Calculated properties

We ran r2SCAN+rVV10 on La6P3TeS2 (space group #12) and found that its colour CIELAB (L*) is 55, its colour CIELAB (a*) is -10, its colour CIELAB (b*) is -8 and its colour CIELAB (C*) is 13.

We ran r2SCAN on Mg3Sc2TaN6 (space group #12) and found that its colour CIELAB (L*) is 48, its colour CIELAB (a*) is 2, its colour CIELAB (b*) is -11 and its colour CIELAB (C*) is 11.

When Ag2ZnAlSe4 (space group I-4) is calculated with r2SCAN+rVV10, the colour CIELAB (L*) is 43, the colour CIELAB (a*) is -1, the colour CIELAB (b*) is -9 and the colour CIELAB (C*) is 9.

We ran r2SCAN+rVV10 on LaY3Bi4 (space group #65) and found that its colour CIELAB (L*) is 70, its colour CIELAB (a*) is 0.00, its colour CIELAB (b*) is 0.00 and its colour CIELAB (C*) is 1.

When CaCuZn (space group #12) is calculated with r2SCAN, the colour CIELAB (L*) is 87, the colour CIELAB (a*) is -4, the colour CIELAB (b*) is 5 and the colour CIELAB (C*) is 6.

When BaPd2Ge3 (space group #63) is calculated with r2SCAN, the colour CIELAB (L*) is 77, the colour CIELAB (a*) is 1, the colour CIELAB (b*) is 6 and the colour CIELAB (C*) is 6.

When Ca2CoGa4Ge2 (space group #139) is calculated with r2SCAN, the colour CIELAB (L*) is 76, the colour CIELAB (a*) is 2, the colour CIELAB (b*) is 5 and the colour CIELAB (C*) is 5.

When Sc2Rh4Pd2B (space group #139) is calculated with r2SCAN, the colour CIELAB (L*) is 80, the colour CIELAB (a*) is -2, the colour CIELAB (b*) is 0.00 and the colour CIELAB (C*) is 2.

We ran r2SCAN on YHf2Co2 (space group #139) and found that its colour CIELAB (L*) is 79, its colour CIELAB (a*) is -4, its colour CIELAB (b*) is 2 and its colour CIELAB (C*) is 5.

We ran r2SCAN on Sr2Au3Zn2 (space group #63) and found that its colour CIELAB (L*) is 83, its colour CIELAB (a*) is -2, its colour CIELAB (b*) is 7 and its colour CIELAB (C*) is 8.

We ran r2SCAN on Zr2Pt3Zn (space group P4mm) and found that its colour CIELAB (L*) is 74, its colour CIELAB (a*) is -2, its colour CIELAB (b*) is 0.00 and its colour CIELAB (C*) is 2.

We ran r2SCAN on ZrCu4Ga (space group #216) and found that its colour CIELAB (L*) is 87, its colour CIELAB (a*) is 0.00, its colour CIELAB (b*) is 7 and its colour CIELAB (C*) is 7.